Computed values

A Ru_{i} center in polar orthorhombic ZrO2 was studied in r2SCAN with HSE06 band edges (remark: further charges may be stable), where its (4+/3+) defect level above the top of the valence band equals 1.14 eV, its (4+/3+) defect level below the bottom of the conduction band equals 4.36 eV, its (0/2-) defect level above the top of the valence band equals 4.44 eV and its (0/2-) defect level below the bottom of the conduction band equals 1.05 eV.

Within r2SCAN+rVV10 with HSE06 band edges, a Zr_{Y} center in CsYCdSe3 (Cmcm, orthorhombic) is found to have a (1+/0) defect level above the top of the valence band of 2.00 eV, a (1+/0) defect level below the bottom of the conduction band of 1.14 eV, a (0/1-) defect level above the top of the valence band of 2.87 eV and a (0/1-) defect level below the bottom of the conduction band of 0.27 eV.

Mg_{Hf}-Sn_{Hf} in baddeleyite-type HfO2 was studied in DFT-HSE06 (remark: the host may rearrange around Mg_Hf–Sn_Hf(+1); a lower state of Mg_Hf–Sn_Hf(+1) may be missing), where its (1+/0) defect level above the top of the valence band equals 0.62 eV and its (1+/0) defect level below the bottom of the conduction band equals 5.07 eV.

A Li_{Zn} center in Zn2SeS (R3m, rhombohedral) (site 3a at 0 0 0.49) was studied in DFT-HSE06, where its (0/1-) defect level above the top of the valence band equals 0.10 eV and its (0/1-) defect level below the bottom of the conduction band equals 2.51 eV.